Calculated properties

Within r²SCAN shifted to the HSE06 gap, K3NpSi2O8 in C2/m is found to have a static refractive index n(0) of 1.73, an electronic part of the relative permittivity (εel) of 3.00, a real part of the complex refractive index at 589 nm of 1.77, a double refraction at long wavelengths of 0.063, a double refraction for 589 nm light of 0.072 and a reciprocal dispersive power of 28.